La5Si3 on SiGe(100) | r2SCAN | interface energy -0.19 J/m²
ZrAl3 on AlN(000-1) | r2SCAN | interface energy 1.96 J/m²